DFT results

BaIrRhCu [R3m] by DFT-LDA -> total spin moment 0.00 μB per formula unit